DFT (r2SCAN) gives monoclinic SnSr2Ge in No. 11 an energy above hull of 14 meV/atom, a cohesive energy of 3.43 eV/atom, a states at Fermi level of 0.33 per eV per atom, an unenhanced Sommerfeld coefficient of 3.08 mJ/(mol K²), a density of 4.78 g/cm³ and a formation energy with spin-orbit coupling of -0.745 eV/atom.
DFT (r2SCAN) predicts that hexagonal Mn3Ti3SiAs2 in No. 189 has an energy above hull of 0.0 meV/atom, a cohesive energy of 4.55 eV/atom, a states at Fermi level of 0.46 per eV per atom, an unenhanced Sommerfeld coefficient of 9.81 mJ/(mol K²) and a density of 6.11 g/cm³.
DFT (r2SCAN) gives Ta2V3W6 in C2/m an energy above hull of 69 meV/atom, a cohesive energy of 7.12 eV/atom, a states at Fermi level of 0.64 per eV per atom, an unenhanced Sommerfeld coefficient of 16.5 mJ/(mol K²), a density of 15.69 g/cm³ and a formation energy with spin-orbit coupling of -0.045 eV/atom.
DFT (r2SCAN) gives Ba3Ag4Sn2 in C2/m an energy above hull of 55 meV/atom, a cohesive energy of 3.11 eV/atom, a states at Fermi level of 0.48 per eV per atom, an unenhanced Sommerfeld coefficient of 10.17 mJ/(mol K²), a density of 6.20 g/cm³ and a formation energy with spin-orbit coupling of -0.432 eV/atom.
DFT (r2SCAN) gives monoclinic InAu4Pd in No. 12 an energy above hull of 20 meV/atom, a cohesive energy of 3.55 eV/atom, a states at Fermi level of 0.30 per eV per atom, an unenhanced Sommerfeld coefficient of 4.26 mJ/(mol K²), a density of 15.91 g/cm³ and a formation energy with spin-orbit coupling of -0.191 eV/atom.
r²SCAN+rVV10 gives orthorhombic Bi5Ba in No. 65 an energy above hull of 104 meV/atom, a cohesive energy of 2.80 eV/atom, a states at Fermi level of 0.54 per eV per atom, an unenhanced Sommerfeld coefficient of 7.56 mJ/(mol K²), a density of 9.74 g/cm³ and a formation energy with spin-orbit coupling of -0.321 eV/atom.
r²SCAN+rVV10 gives tetragonal BiLa8Sb5 in No. 82 an energy above hull of 5 meV/atom, a cohesive energy of 4.90 eV/atom, a states at Fermi level of 1.11 per eV per atom, an unenhanced Sommerfeld coefficient of 36.7 mJ/(mol K²), a density of 7.01 g/cm³ and a formation energy with spin-orbit coupling of -1.302 eV/atom.
DFT (r2SCAN) gives tetragonal AuFe2MnN in No. 123 an energy above hull of 34 meV/atom, a cohesive energy of 4.37 eV/atom, a states at Fermi level of 0.36 per eV per atom, an unenhanced Sommerfeld coefficient of 4.25 mJ/(mol K²), a density of 10.38 g/cm³ and a formation energy with spin-orbit coupling of -0.230 eV/atom.
DFT (r2SCAN) predicts that orthorhombic HfSc4As5 in No. 71 has an energy above hull of 3 meV/atom, a cohesive energy of 5.20 eV/atom, a states at Fermi level of 0.20 per eV per atom, an unenhanced Sommerfeld coefficient of 4.6 mJ/(mol K²), a density of 6.01 g/cm³ and a formation energy with spin-orbit coupling of -1.521 eV/atom.
DFT (r2SCAN) predicts that cubic RhCo6Sc12 in No. 204 has an energy above hull of 109 meV/atom, a cohesive energy of 4.52 eV/atom, a states at Fermi level of 0.72 per eV per atom, an unenhanced Sommerfeld coefficient of 32.1 mJ/(mol K²) and a density of 4.73 g/cm³.
DFT (r2SCAN) gives tetragonal Ir2V2Y in No. 139 an energy above hull of 89 meV/atom, a cohesive energy of 6.21 eV/atom, a states at Fermi level of 0.50 per eV per atom, an unenhanced Sommerfeld coefficient of 5.95 mJ/(mol K²), a density of 10.62 g/cm³ and a formation energy with spin-orbit coupling of -0.668 eV/atom.
DFT (r2SCAN) gives orthorhombic HgCaLi in No. 63 an energy above hull of 0.0 meV/atom, a cohesive energy of 1.81 eV/atom, a states at Fermi level of 0.56 per eV per atom, an unenhanced Sommerfeld coefficient of 3.93 mJ/(mol K²), a density of 5.56 g/cm³ and a formation energy with spin-orbit coupling of -0.482 eV/atom.
DFT (r2SCAN) gives orthorhombic PtTbGe2 in No. 71 (remark: 4f levels left out) an energy above hull of 0.0 meV/atom, a states at Fermi level of 0.27 per eV per atom, an unenhanced Sommerfeld coefficient of 2.52 mJ/(mol K²), a density of 10.73 g/cm³ and a formation energy with spin-orbit coupling of -0.936 eV/atom.
DFT (r2SCAN) gives CrRh2Pt in I-4m2 an energy above hull of 44 meV/atom, a cohesive energy of 5.21 eV/atom, a states at Fermi level of 1.25 per eV per atom, an unenhanced Sommerfeld coefficient of 11.76 mJ/(mol K²), a density of 13.43 g/cm³ and a formation energy with spin-orbit coupling of -0.196 eV/atom.
DFT (r2SCAN) predicts that orthorhombic ZnMgCsF6 in No. 74 has an energy above hull of 13 meV/atom, a cohesive energy of 3.87 eV/atom, a states at Fermi level of 0.35 per eV per atom, an unenhanced Sommerfeld coefficient of 7.38 mJ/(mol K²) and a density of 4.12 g/cm³.
DFT (r2SCAN) predicts that orthorhombic AgY3 in No. 71 has an energy above hull of 61 meV/atom, a cohesive energy of 3.91 eV/atom, a states at Fermi level of 1.19 per eV per atom, an unenhanced Sommerfeld coefficient of 11.24 mJ/(mol K²) and a density of 5.44 g/cm³.
DFT (r2SCAN) predicts that Ca2Cu7Zn3 in P2/m has an energy above hull of 0.0 meV/atom, a cohesive energy of 3.17 eV/atom, a states at Fermi level of 0.44 per eV per atom, an unenhanced Sommerfeld coefficient of 12.5 mJ/(mol K²) and a density of 6.49 g/cm³.
DFT (r2SCAN) gives tetragonal TiZrN2 in No. 123 an energy above hull of 87 meV/atom, a cohesive energy of 6.85 eV/atom, a states at Fermi level of 0.41 per eV per atom, an unenhanced Sommerfeld coefficient of 3.88 mJ/(mol K²) and a density of 6.35 g/cm³.
DFT (r2SCAN) gives cubic Al2Rh6B in No. 225 an energy above hull of 68 meV/atom, a cohesive energy of 5.67 eV/atom, a states at Fermi level of 0.62 per eV per atom, an unenhanced Sommerfeld coefficient of 13.14 mJ/(mol K²) and a density of 9.53 g/cm³.
DFT (r2SCAN) gives rhombohedral Zn8PtCa3 in No. 166 an energy above hull of 1 meV/atom, a cohesive energy of 2.40 eV/atom, a states at Fermi level of 0.41 per eV per atom, an unenhanced Sommerfeld coefficient of 11.8 mJ/(mol K²), a density of 6.44 g/cm³ and a formation energy with spin-orbit coupling of -0.423 eV/atom.
r²SCAN+rVV10 gives tetragonal BiSn2In in No. 123 an energy above hull of 161 meV/atom, a cohesive energy of 2.89 eV/atom, a states at Fermi level of 0.53 per eV per atom, an unenhanced Sommerfeld coefficient of 5.04 mJ/(mol K²), a density of 8.41 g/cm³ and a formation energy with spin-orbit coupling of 0.144 eV/atom.
DFT (r2SCAN) gives LiPd2Tl in I4/mmm an energy above hull of 0.0 meV/atom, a cohesive energy of 3.38 eV/atom, a states at Fermi level of 0.23 per eV per atom, an unenhanced Sommerfeld coefficient of 2.20 mJ/(mol K²), a density of 10.91 g/cm³ and a formation energy with spin-orbit coupling of -0.425 eV/atom.
DFT (r2SCAN) predicts that Ca6Sb2ON in Fm-3m has an energy above hull of 41 meV/atom, a cohesive energy of 4.10 eV/atom, a states at Fermi level of 0.22 per eV per atom, an unenhanced Sommerfeld coefficient of 5.1 mJ/(mol K²), a density of 3.83 g/cm³ and a formation energy with spin-orbit coupling of -1.580 eV/atom.
DFT (r2SCAN) predicts that Li3PmBi2 in P-3m1 (remark: 4f levels left out) has an energy above hull of 0.0 meV/atom, a states at Fermi level of 0.03 per eV per atom, an unenhanced Sommerfeld coefficient of 0.36 mJ/(mol K²), a density of 6.88 g/cm³ and a formation energy with spin-orbit coupling of -0.816 eV/atom.
DFT (r2SCAN) predicts that hexagonal AgPd in No. 187 has an energy above hull of 12 meV/atom, a cohesive energy of 3.55 eV/atom, a states at Fermi level of 0.49 per eV per atom, an unenhanced Sommerfeld coefficient of 2.32 mJ/(mol K²) and a density of 11.13 g/cm³.
DFT (r2SCAN) predicts that tetragonal CuZrHfSc in No. 99 has an energy above hull of 51 meV/atom, a cohesive energy of 5.09 eV/atom, a states at Fermi level of 1.00 per eV per atom, an unenhanced Sommerfeld coefficient of 9.40 mJ/(mol K²), a density of 7.74 g/cm³ and a formation energy with spin-orbit coupling of -0.097 eV/atom.
DFT (r2SCAN) predicts that YScAu in Pnma has an energy above hull of 0.0 meV/atom, a cohesive energy of 4.59 eV/atom, a states at Fermi level of 0.61 per eV per atom, an unenhanced Sommerfeld coefficient of 4.32 mJ/(mol K²), a density of 7.70 g/cm³ and a formation energy with spin-orbit coupling of -0.778 eV/atom.
DFT (r2SCAN) gives tetragonal Ir2CrNb in No. 123 an energy above hull of 25 meV/atom, a cohesive energy of 6.51 eV/atom, a states at Fermi level of 0.40 per eV per atom, an unenhanced Sommerfeld coefficient of 3.80 mJ/(mol K²), a density of 14.79 g/cm³ and a formation energy with spin-orbit coupling of -0.463 eV/atom.
DFT (r2SCAN) predicts that tetragonal AuPtFe2 in No. 123 has an energy above hull of 69 meV/atom, a cohesive energy of 4.73 eV/atom, a states at Fermi level of 0.65 per eV per atom, an unenhanced Sommerfeld coefficient of 6.12 mJ/(mol K²), a density of 14.47 g/cm³ and a formation energy with spin-orbit coupling of -0.128 eV/atom.
DFT (r2SCAN) predicts that tetragonal GaNi2LaAs in No. 129 has an energy above hull of 119 meV/atom, a cohesive energy of 4.61 eV/atom, a states at Fermi level of 0.56 per eV per atom, an unenhanced Sommerfeld coefficient of 6.60 mJ/(mol K²) and a density of 7.84 g/cm³.
DFT (r2SCAN) predicts that triclinic PtRh7Cr4 in No. 2 has an energy above hull of 83 meV/atom, a cohesive energy of 4.93 eV/atom, a states at Fermi level of 0.85 per eV per atom, an unenhanced Sommerfeld coefficient of 24.0 mJ/(mol K²), a density of 11.31 g/cm³ and a formation energy with spin-orbit coupling of -0.124 eV/atom.
DFT (r2SCAN) predicts that Zr2Cr3Ru in Cmcm has an energy above hull of 145 meV/atom, a cohesive energy of 4.78 eV/atom, a states at Fermi level of 0.63 per eV per atom, an unenhanced Sommerfeld coefficient of 9.00 mJ/(mol K²) and a density of 7.46 g/cm³.